Within r2SCAN+SOC, C5 Cr1 Ti4 (R-3m) is found to have an anisotropy constant K of 0.19 MJ/m³ and an E_MCA of 0.12 meV per magnetic atom.

Within r2SCAN+SOC, Au5 Mn2 (C2/m) is found to have an anisotropy constant K of 1.38 MJ/m³ and an E_MCA of 0.51 meV per magnetic atom.

V2CoPt6 (Fmmm) was studied in r2SCAN+SOC, where its anisotropy constant K equals 3.71 MJ/m³ and its E_MCA equals 1.0 meV per magnetic atom.

Within r2SCAN+SOC, Cr5 In1 Se8 (Cm) is found to have an anisotropy constant K of 0.064 MJ/m³, an E_MCA of 0.024 meV per magnetic atom and a spin magnetisation of 0.57 T.

Co5 Ir1 (Pmmn) was studied in r2SCAN+SOC, where its anisotropy constant K equals 1.43 MJ/m³, its E_MCA equals 0.12 meV per magnetic atom, its anisotropy field Ba equals 2.1 T, its magnetic hardness parameter equals 0.77, its theoretical (BH)_max equals 604 kJ/m³ and its spin magnetisation equals 1.74 T.

Within r2SCAN+SOC, Au1 Fe4 Pt5 (P4/mmm) is found to have an anisotropy constant K of 6.48 MJ/m³, an E_MCA of 1.5 meV per magnetic atom, an anisotropy field Ba of 14 T, a magnetic hardness parameter of 2.43, a theoretical (BH)_max of 274 kJ/m³ and a spin magnetisation of 1.17 T.

Within r2SCAN+SOC, TlMnRuO6 (P312) is found to have an anisotropy constant K of 1.54 MJ/m³ and an E_MCA of 0.50 meV per magnetic atom.

Within r2SCAN+SOC, FeCo (P4mm) is found to have an anisotropy constant K of -0.26 MJ/m³, an E_MCA of -0.018 meV per magnetic atom and a spin magnetisation of 2.42 T. As measured, FeCo (phase not stated) has a saturation magnetisation of 2.45 T (nominal 50% Co binary alloy). As measured, Fe0.5Co0.5 (alloy) has a magnetic anisotropy constant of -0.0068 MJ/m³ (293 K, K1).